1. TmRh3C [Pm-3m]: r2SCAN S_vib(50 K) 16.0 J/(mol K), S_vib(100 K) 56.0 J/(mol K), S_vib(200 K) 118.0 J/(mol K), S_vib(298 K) 161.0 J/(mol K), S_vib(600 K) 243.0 J/(mol K), S_vib(1000 K) 305.5 J/(mol K)